[r2SCAN] Pt3CuAl8 (P4/mmm): net moment = 0.00 μB/formula unit